First-principles data

- Cu: the Cu(111) surface with 2 C and 3 O added, structure 5b64f4: DFT-r2SCAN net change in energy since the start -0.81 eV
- Rb2NaTlF6 (space group Fm-3m): the Bethe-Salpeter equation (on r2SCAN's bands) BSE-calculated electron–hole binding energy of the lowest-lying spin-singlet exciton 1.975 eV, energy separation from S1 to the first bright excitonic state 392 meV, total oscillator strength of the lowest bright exciton 2.18 per nm³, oscillator strength of the first bright exciton along its strongest polarization direction 2.2 per nm³, E(S1) − E(T1) 1183.9 meV
- GaN2Sb (space group P3m1, #156): SevenNet-0 (machine-learned potential) formation energy per atom 0.1 eV per atom
- Bi4I2Ru (space group I4/m, #87): r2SCAN+rVV10 vertical energy spacing from the valence band edge to the next band below 0.64 eV, smallest splitting between the lowest and next conduction bands near the conduction band minimum 0.00 eV, closest approach in energy of the top valence band to the next lower band around the VBM 0.15 eV, average effective mass of the heavier carrier 3.46 m0, contrast in directionality between electrons and holes 8.4
- PSr2 (space group P-3m1, #164): DFT-r2SCAN calculated bandgap 0.0 eV
- Hf2Si3Ti (space group P-3m1, #164): DFT-PBE atomic volume 18 Å³/atom
- Mo2PtS8Ti (space group P3m1, #156): DFT-PBEsol (remark: doubtful: it includes the strain energy of another functional's geometry) formation energy per atom -0.8 eV per atom
- AsO4Tl3 (space group P63, #173): r2SCAN+rVV10 lowest Γ-point optical vibrational wavenumber 37 cm-1, highest phonon frequency at Γ with the non-analytical term correction 817 cm-1
- hexagonal close-packed La, -2.25% biaxial strain in the (10-10) plane, other dimensions held: PET-MAD-S 1.6 (machine-learned potential) strain energy per atom 7.187 meV atom⁻¹, ⟨σ∥⟩ (tension positive) -1.323 GPa
- BrH3LiN (space group P21, #4): optB86b-vdW calculated density 2.16 g/cm³, E_hull (compound itself excluded from the hull) -19 meV atom⁻¹
- AcO3Ru (space group Pm-3m, #221), double counting: following, kelvin: 600: PBEsol+DMFT at 600 K, paramagnetic charge gap of the paramagnetic DMFT solution 0.0 eV, DMFT mass renormalization 1.8, DMFT electronic specific heat coefficient per formula unit 13.2 mJ/(mol K²), largest long-lived local moment of the paramagnet along a single axis from dynamical mean-field theory 0.5 μ_B, largest equal-time local moment ⟨m_z²⟩^(1/2) from dynamical mean-field theory (DMFT) 1.34 μ_B
- perovskite KO3Ta, -3.6% biaxial strain in the (001) plane: SCAN (remark: doubtful) directional harmonic mean hole mass ⟨1/mh*⟩⁻¹ 1.425 m0